HSE06 run on m-hafnium oxide, vacancy-F pair (Va(Hf)–F(O)) (remark: v_Hf(-4) may not be converged) finished: complex binding energy (F(O)¹⁺ + Va(Hf)⁴⁻ -> (F(O)-Va(Hf))³⁻, positive if bound) = 1.89 eV